compound & symmetry & case & functional & result \\
\hline
Ti2FeAs & P21/m & - & r2SCAN & (ρλ)_max (worst transport axis) 26.8 ×10⁻¹⁶ Ω m² \\
CoSn2O2F3 & P21/c & - & r²SCAN+U+rVV10 & volume 14 Å3/atom \\
V2Mn12P7 & P-6, no. 174 & - & r2SCAN & elastic constant C11 251 GPa; elastic constant C12 64.7 GPa; elastic constant C13 85.5 GPa; elastic constant C33 212 GPa; elastic constant C44 97.2 GPa \\
Li2BeI4 & I-42m & - & r²SCAN+rVV10 & 5p-projected electron count per I site in the occupied bands 5.4; I 5p-band center vs. VBM (occupied states) -1.30 eV \\
CsGeSbI6 & P312, no. 149 & 3 GPa & r2SCAN & volume 41 Å3/atom \\
Pb4Sn2Se5Te & P3m1, no. 156 & - & HSE06 & volume 30 Å3/atom \\
CaNiAl3 & P21/m, no. 11 & - & r2SCAN & reflectance dip wavelength 470 nm; reflectance at the dip 51 % \\
Sr2AuAl & Amm2 & - & r²SCAN+SOC & computed energy band gap 0.0 eV \\